DFT-r2SCAN predicts that TmBe13 [No. 226] has a modulus of elasticity in shear of 133 GPa, a Young's modulus E of 288 GPa, a ν of 0.08, a theoretical density of 3.65 g/cm3, an incompressibility K of 115 GPa and a universal anisotropy index (5G_V/GR + KV/KR − 6) of 0.05. As measured, it has a density of 3.589 g/cm³ (X-ray density).

DFT-r2SCAN gives Ta5V16S40 [Pm] a modulus of elasticity in shear of 29 GPa and a Young's modulus E of 70 GPa.

DFT-r2SCAN predicts that Sr2MgAu3Zn4 [No. 115] has a modulus of elasticity in shear of 20.9 GPa, a Young's modulus E of 56.6 GPa, a ν of 0.35, a theoretical density of 8.17 g/cm3, an incompressibility K of 63.7 GPa and a universal anisotropy index (5G_V/GR + KV/KR − 6) of 0.29.

DFT-r2SCAN predicts that Ti8Ga2C3N3 [No. 164] has a modulus of elasticity in shear of 149 GPa, a Young's modulus E of 357 GPa, a ν of 0.20, a theoretical density of 5.40 g/cm3, an incompressibility K of 199 GPa and a universal anisotropy index (5G_V/GR + KV/KR − 6) of 0.03.